First-principles data

r2SCAN meta-GGA run on Sr2Rh2Al (space group C2/c) finished: mean imaginary dielectric constant ε₂ due to interband transitions at wavelengths of 800 to 2500 nm = 25
r2SCAN meta-GGA run on LaRuIn2 (space group Cmcm) finished: bare plasma frequency ωpl = 3.69 eV, rms band velocity at the Fermi level = 5.46 ×10⁵ m/s, bulk resistivity × electron mean free path = 20.9 ×10⁻¹⁶ Ω m², lowest plasma frequency ωp = 2.06 eV, maximum plasma frequency = 4.43 eV, ρλ product along the best axis = 14.7 ×10⁻¹⁶ Ω m²
r2SCAN meta-GGA run on SrCuMg30O32 (space group P4/mmm) finished: ΔEf = -2.9 eV per atom
r2SCAN meta-GGA run on magnesium carbodiimide (space group R-3m) finished: conduction-band Fröhlich electron–phonon coupling constant = 2.76, electron polaron binding energy Ep = 204 meV, polaron-renormalized electron effective mass = 1.8 m0, Fröhlich electron-phonon coupling parameter for holes = 3.45, hole polaron stabilization energy = 257 meV, effective mass of the hole polaron = 3.8 m0
r2SCAN meta-GGA run on copper trifluoride (space group R-3c), temperature: 600 K finished: wavenumber below which vibrational modes carry 50% of the heat current = 91 cm-1, wavenumber below which vibrational modes carry 90% of the heat current = 267 cm-1
r2SCAN meta-GGA run on La4CoIn12 (space group Im-3m) finished: DOS at EF = 0.41 per eV per atom
HSE06 hybrid DFT run on wurtzite AlN (space group P63mc), Ge on Al's site finished: net spin moment at charge +1 = 0 μ_B, net spin moment at charge -1 = 0 μ_B
r2SCAN+rVV10 and r2SCAN run on MgGaAlTe2Se2 (space group C2) finished: elastic stiffness C46 = -0.2 GPa
a dielectric-dependent hybrid + SOC run on β-Al1.25Ga0.75O3/β-Al0.5Ga1.5O3 interface, (001) orientation, at the in-plane lattice constant of β-Al1.25Ga0.75O3 (remark: this method failed a lab check: barrier for holes) finished: VBO (β-Al1.25Ga0.75O3 − β-Al0.5Ga1.5O3) = -0.182 eV
r2SCAN+rVV10 run on K3Nd3US8 (space group R-3m) finished: magnitude of the U spin magnetic moment with spin-orbit coupling, excluding 4f moments = 1.77 μ_B
r2SCAN+rVV10 run on Ag2AlAsSe4 (space group I-4) finished: valence-band hole effective mass within the ab plane = 0.61 m0, c-axis hole effective mass = 0.82 m0
r2SCAN+rVV10 with HSE06 band edges run on ZrSSe on WTeS finished: CBO (ZrSSe − WTeS) = -0.541 eV
r2SCAN+U run on LiFeBO3 (space group P1) finished: ΘCW = -5.2 K
HSE06 hybrid DFT run on BaSrMnSe3 (space group Pnma), (101) surface, ending in Mn over 3 Se, from the bulk band edges finished: surface EA = 2.8 eV
r2SCAN+rVV10 run on anti-Th3P4-type Nd4Sb3 finished: CIE 1976 lightness = 65, CIELAB a* (+ red, − green) = 5, colour coordinate b* = -4, CIELAB chroma C* = 7
r2SCAN meta-GGA run on ZrS (space group P4/nmm), (100) surface, 16.1 Å film finished: ⟨dNN⟩ = 2.578 angstrom, separation of the film's two opposite outermost atomic planes = 14.81 angstrom, minimum interatomic distance = 2.499 angstrom
r2SCAN meta-GGA run on Sr2Au3InGe4 (space group P-4m2) finished: λ_dip (reflectance) = 400 nm, dip reflectivity R_dip = 46 %
r2SCAN meta-GGA run on Ti3NiIr2Zn2Al (space group Amm2) finished: calculated band gap Eg = 0.0 eV
r2SCAN + SOC run on Pt3Ge (space group I4/mcm), conduction electrons (remark: The undoped crystal's own electrons and holes change the coefficient by 10 μV/K or more up to 10²⁰ per cm³ at 300 K, up to 10²¹ at 600 K and up to 10²¹ at 900 K, and the second set's often at heavier doping and lower temperature too. Those values, of which some even have their sign reversed, hang on the overlap, and on giving electrons and holes the same relaxation time. HSE06 gives these bands no gap) finished: Seebeck coefficient S at T = 600 K and doping concentration 1e+18 cm⁻³ = 31 μV K⁻¹, Seebeck coefficient S at T = 600 K and doping concentration 1e+19 cm⁻³ = 30 μV K⁻¹, Seebeck coefficient S at T = 600 K and doping concentration 1e+20 cm⁻³ = 22 μV K⁻¹, Seebeck coefficient S at T = 600 K and doping concentration 1e+21 cm⁻³ = -40 μV K⁻¹
r2SCAN+rVV10 run on BaSrPt (space group C2/m) finished: elastic stiffness C44 = 8.7 GPa, elastic stiffness C55 = 7.4 GPa, elastic stiffness C66 = 9.3 GPa, elastic stiffness C15 = 1.4 GPa, elastic stiffness C25 = -3.1 GPa, elastic stiffness C35 = -6.9 GPa
r2SCAN+U run on NaIn2CrF6 (space group Fm-3m) finished: ΔEf = -2.6 eV per atom
r2SCAN meta-GGA run on Ba2LaCu2TaO8 (space group P4/mmm) finished: max. atomic-sphere spin moment ms = 0.51 μ_B
AM05 run on MnFe2Pt2Ni5 (space group P4mm), -3.6% strain applied along the [001] axis finished: magnetization M = 1.2 Bohr magnetons per atom
r2SCAN meta-GGA run on MnFeRhSi (space group F-43m) finished: Bader partial charge averaged over Mn sites = 0.72 e, Bader partial charge averaged over Fe sites = 0.00 e, Bader partial charge averaged over Rh sites = -1.00 e, Bader partial charge averaged over Si sites = 0.28 e
r2SCAN meta-GGA run on Sc2MgPd4In (space group P4/mmm) finished: elastic stiffness C11 = 189 GPa, elastic stiffness C12 = 70.2 GPa, elastic stiffness C13 = 106 GPa, elastic stiffness C33 = 155 GPa, elastic stiffness C44 = 55.0 GPa, elastic stiffness C66 = 20.0 GPa
PET-MAD-S 1.6+D3(BJ) (machine-learned potential) run on Cd5MgSe3Te3 (space group P3m1) finished: lowest optical phonon frequency at Γ (imaginary shown as negative) = 11.22 cm-1, lattice thermal conductivity (κxx + κyy + κzz)/3 at room temperature = 2.825 W/m·K, 300 K lattice thermal conductivity (LTC) transverse to the c axis = 2.934 W/m·K, c-axis κ_lat at room temperature = 2.607 W/m·K, directionally averaged lattice thermal conductivity at room temperature without isotope scattering = 2.872 W/m·K
HSE06 hybrid DFT run on diamond-cubic germanium, Bi-vacancy complex finished: acceptor level (0/-) above Ev = 0.19 eV, acceptor level (0/-) below Ec = 0.55 eV, double acceptor level (-/2-) above Ev = 0.36 eV, double acceptor level (-/2-) below Ec = 0.39 eV, triple acceptor level (2-/3-) above Ev = 0.57 eV, triple acceptor level (2-/3-) below Ec = 0.18 eV
r2SCAN+rVV10 run on C14H23NOSi (space group P-1) finished: mean Bader basin volume V_Bader of N = 22.5 Å³, mean Bader basin volume V_Bader of H = 7.0 Å³, mean Bader basin volume V_Bader of Si = 4.1 Å³, mean Bader basin volume V_Bader of C = 9.0 Å³, mean Bader basin volume V_Bader of O = 14.5 Å³
HSE06 hybrid DFT run on Laves phase CsBi2 finished: unit-cell parameter a = 9.758 angstrom [measured: a = 9.76 Å (C15 Cu2Mg type)]
GGA-PBEsol run on InGaPSb (space group R3m) (remark: doubtful: it includes the strain energy of another functional's geometry) finished: ΔEf = -0.1 eV per atom
r2SCAN meta-GGA run on LiTl2GaF6 (space group Fm-3m) finished: D_calc = 7.19 g/cm^3, energy relative to competing phases = 10 meV/atom, E_coh per atom = 3.97 eV per atom
WC run on Nb2Te2S (space group C2/m) finished: density of states N(E) averaged over approximately EF ± 0.4 eV = 0.387 states/eV per atom